Computed values

We ran DFT-r2SCAN on Mn₂SnS₄ (space group Imma) and found that its DOS spin polarization at E_F is 92 %.
We ran DFT-r2SCAN on Y₄CuSe₃ (space group Cmmm) and found that its DOS spin polarization at E_F is -10 %.